When Ba5 In1 Te6 (space group C2/m, no. 12) is calculated with hybrid DFT (HSE06), the largest unsigned sphere-projected magnetic moment among indium sites is 0.28 μB.
When a native Rh interstitial (Rh_i) in Ba4 O8 Rh1 Sb1 (space group Cmmm, no. 65) is calculated with hybrid DFT (HSE06) (remark: further charges may be stable), the trap level Et − Ev (+/2+) is 0.43 eV and the trap depth Ec − Et (+/2+) is 1.42 eV.
When Fm-3m Rh(100) on Fm-3m Cu(100) is calculated with r2SCAN+rVV10, the interface separation energy is 3.95 J m-2, the minimum atom–atom distance between film and substrate is 2.38 Å and the contact potential Vc is 0.62 eV.
We ran r2SCAN+rVV10 with HSE06 band edges on TiS2(0001) [P-3m1]/ZnGa2O4(111) [Fd-3m] and found that its barrier height for holes going from TiS2 to ZnGa2O4 is 0.722 eV and its barrier height for electrons going from ZnGa2O4 to TiS2 is -3.08 eV.
When Ca2 Ge2 Sn1 (space group P4/mbm, no. 127) is calculated with PBEsol+SOC, the Drude plasma frequency is 4.1 eV, the RMS Fermi speed is 0.63 ×10⁶ m/s, the sum of the spin-up and spin-down DOS at the Fermi energy is 0.39 per eV per atom, the total e–ph coupling constant is 0.49, the λtr is 0.50 and the phonon energy at 50% of the integrated transport EPC strength λtr is 13 meV.
We ran r2SCAN+SOC on holes in Be5 Se2 Te3 (space group I-4m2, no. 119) and found that its thermoelectric power (TEP) at 600 K with doping of 1e+18 per cubic centimetre is 515 μV K⁻¹, its thermoelectric power (TEP) at 600 K with doping of 1e+19 per cubic centimetre is 324 μV K⁻¹, its thermoelectric power (TEP) at 600 K with doping of 1e+20 per cubic centimetre is 169 μV K⁻¹ and its thermoelectric power (TEP) at 600 K with doping of 1e+21 per cubic centimetre is 66 μV K⁻¹.
When Ba1 N1 O1 Y1 (space group P4/mmm, no. 123) is calculated with DFT (PBEsol), the lowest ω_opt(Γ) (< 0 if imaginary) is -331.7 cm^-1.
We ran DFT (r2SCAN) on Ca2AuAl (space group Amm2) and found that its principal component of the electric field gradient at the aluminum site is 1.67 ×10²¹ V/m², its Al quadrupolar asymmetry parameter ηQ is 0.38, its magnitude of CQ(Al) is 5.90 MHz and its highest nuclear quadrupole resonance frequency of aluminum is 1.72 MHz.
When Ti1 V3 (space group P4/nmm, no. 129) (gap: HSE06, wavelength: 248, period: 100, width: 30, height: 150) is calculated with PBEsol, with independent particles, the n (film, λ = 248 nm) is 0.91 and the film extinction coefficient at 248 nm is 3.39.
When SrLa2Co (space group R-3m) is calculated with DFT (r2SCAN), the ε1 at 633 nm is -5.4 and the ε2 at 633 nm is 15.
When Ba1 Nb1 O8 P2 (space group C2/m, no. 12) is calculated with DFT (r2SCAN), the elastic stiffness C46 is -11.8 GPa.
When Zn incorporated on the Si site (Zn_Si) in glassy N0.5714Si0.4286 (avg. over sites) is calculated with hybrid DFT (HSE06) (remark: this method failed its lab check in oxides; a learned potential made the glass), the trap level Et − Ev (2-/-) is 1.06 eV and the trap depth Ec − Et (2-/-) is 3.15 eV.
When GeSe(100) [Pnma]/ZrCl2(0001) [R3m] is calculated with r2SCAN+rVV10 with HSE06 band edges, the barrier height for holes going from GeSe to ZrCl2 is -0.42 eV and the barrier height for electrons going from ZrCl2 to GeSe is -0.46 eV.
When a native Si interstitial (Si_i) in Ba5 N6 Si2 (space group P212121, no. 19) is calculated with r2SCAN with HSE06 band edges, the number of unpaired electrons (q = +4) is 0.00, the number of unpaired electrons (q = +2) is 0.00, the number of unpaired electrons (q = +1) is 1 and the number of unpaired electrons (q = 0) is 0.00.
When Sr vacancy in SrAgAsO4 (space group Cmcm) is calculated with r2SCAN with HSE06 band edges (remark: further charges may be stable), the number of unpaired electrons (q = 0) is 2, the number of unpaired electrons (q = -1) is 1 and the number of unpaired electrons (q = -2) is 0.00.
When Hf2 Ir9 Nb1 (space group P-3m1, no. 164) is calculated with DFT (PBEsol), the formation energy from the elements is -0.73 eV/atom.
We ran evGW0@r2SCAN on InAlPAs (space group Pmm2) (+1.5% uniaxial strain along [001]) and found that its calculated Eg is 1.71 eV.
When Mn1 Ni5 (space group Cmmm, no. 65) is calculated with DFT-LDA, the magnetic moment is 1.06 μ_B/atom.
We ran r2SCAN+rVV10 on the (1-20) facet of Cl5 K1 (space group P-1, no. 2) and found that its surface energy per unit area is 0.17 J m-2.
When C1 F7 Ti1 (space group P21/c, no. 14) is calculated with r2SCAN+U+rVV10, the cell volume per atom is 12.1 Å3/atom.
We ran r2SCAN+rVV10 on C2H24Co2N22O8 (space group P-1) and found that its hull distance is 255 meV atom⁻¹, its cohesive energy of the solid is 3.92 eV/atom and its theoretical density is 2.06 g/cc.
We ran DFT (PBEsol) on Al1 Ca1 Pd2 (space group Pmmn, no. 59) and found that its formation energy from the elements is -0.74 eV/atom.
When Au1 Ga3 Zr2 (space group Fmmm, no. 69) is calculated with DFT (r2SCAN), the density of states at the Fermi level is 0.35 per eV per atom.
We ran DFT (r2SCAN) on Ag3 Al2 Mg1 (space group P4/mmm, no. 123) and found that its ε1 at 633 nm is -16 and its ε2 at 633 nm is 26.
We ran DFT (r2SCAN) on C2 Hf3 N1 (space group Immm, no. 71) and found that its rms electron velocity at the Fermi level is 9.44 10⁵ m/s, its intraband plasma frequency for a-axis polarisation is 5.62 eV, its plasma frequency along the b axis is 6.11 eV and its c-axis plasma energy ħω_p is 5.58 eV.
When Nb1 Ru2 Sn1 (space group I4/mmm, no. 139) is calculated with DFT (r2SCAN), the electron occupation of the 4d subshell per ruthenium atom is 7.5, the Ru 4d-band center vs. EF (occupied states) is -3.13 eV, the electron occupation of the 4d subshell per niobium atom is 4.0, the Nb 4d-band center vs. EF (occupied states) is -3.71 eV, the electron occupation of the 5s subshell per tin atom is 1.2 and the Sn 5s-band center vs. EF (occupied states) is -9.43 eV.
We ran DFT (r2SCAN) on Al3 Pd2 Rh1 Zr3 (space group P-62m, no. 189) and found that its formation energy from the elements is -0.83 eV/atom.
Experimentally, SrO (Fm-3m) has a shear modulus of 60.7 GPa (240 K, Hill average of single-crystal elastic constants). Experimentally, SrO (cubic, Fm-3m) has a Young's modulus of 143 GPa (polycrystal, 293 K). We ran DFT (r2SCAN) on CsCl-type strontium monoxide and found that its G is 34 GPa and its modulus of elasticity is 92 GPa.
When Mn1 Nb1 O6 Sr2 (space group I4/m, no. 87) is calculated with r2SCAN+U, the hull distance is 9 meV atom⁻¹ and the theoretical density is 5.56 g/cc.
We ran DFT (r2SCAN) on Sr2Cu7Al12 (space group P-3) and found that its CIELAB lightness is 85, its a* is 0.00, its colour coordinate b* is 1 and its C* (CIELAB color) is 1.
We ran DFT (r2SCAN) on Fe1 K3 S3 (space group P21/c, no. 14) and found that its magnetic ordering temperature in the mean-field approximation is 662 K, its paramagnetic Curie temperature θp is -684 K, its energy span of the magnon dispersion is 26 meV, its speed of the fastest magnons is 15 km s⁻¹ and its magnon velocity (minimum) is 3.8 km s⁻¹.
We ran DFT (r2SCAN) on SrZnP2 (space group Pnma) and found that its magnitude of CQ(Zn) is 4.58 MHz and its highest nuclear quadrupole resonance frequency of zinc is 1.37 MHz.